DFT results

compound; space group; functional; volume of the unit cell (Z = 1) [Å³]
Pb₃Si₅; Pmm2; PBEsol; 212.4